Computed values

Crystal & Space group & Method & Result \\
\hline
Ga2AlAs3 & P3m1 & MACE-MPA-0 (machine-learned potential) & volume of the unit cell (Z = 1) 141.3 Å³ \\
KGe2N3 & Cmc21 & r2SCAN+rVV10 & unit-cell volume 312.5 Å³; number of atoms in the cell 24 \\